First-principles data

Formula  Space group  Method  Adsorption energy of whole CH4 in r2SCAN [eV]
zinc-blende gallium nitride (110) surface  No. 216  DFT (r2SCAN)  -0.13
Co2DyB2 (001) surface  No. 139  DFT (r2SCAN)  -0.18